Computed values

Cd2MgTe4Zn (R3m) by DFT (PBEsol) (remark: without LO-TO splitting) -> top optical phonon 267 cm-1
H4SY2 (R-3m) by vdW-DF-cx (remark: without LO-TO splitting) -> top optical phonon 1285 cm-1
CdSe (P42/mnm), +2.4% shear strain between [110] and [001] by DFT (r2SCAN) (remark: without LO-TO splitting) -> top optical phonon 191 cm-1
C2Hf4SZn (P-6m2) by DFT (PBEsol) (remark: without LO-TO splitting) -> top optical phonon 604 cm-1
CsF6KTi (P312) by DFT (r2SCAN) (remark: without LO-TO splitting) -> top optical phonon 591 cm-1
L12 AlNi3, (001) plane strained biaxially by +1.6%, remaining dimensions unchanged by DFT (r2SCAN) (remark: without LO-TO splitting) -> top optical phonon 326 cm-1
GeNiRu2Si2 (P4/mmm) by MACE-MPA-0 (machine-learned potential) (remark: without LO-TO splitting) -> top optical phonon 319 cm-1
half-Heusler AuErPb by DFT (r2SCAN) (remark: without LO-TO splitting) -> top optical phonon 123 cm-1
HgSe2Zn (Pmn21) by r2SCAN+rVV10 (remark: without LO-TO splitting) -> top optical phonon 220 cm-1
BiCa2Pb2SbSe (I4mm) by PET-MAD-S 1.6 (machine-learned potential) (remark: without LO-TO splitting) -> top optical phonon 248 cm-1
Ba2CuZn (P4/mmm) by DFT (PBEsol) (remark: without LO-TO splitting) -> top optical phonon 106 cm-1
AgSn4 (Ccce) by DFT (PBEsol) (remark: without LO-TO splitting) -> top optical phonon 149 cm-1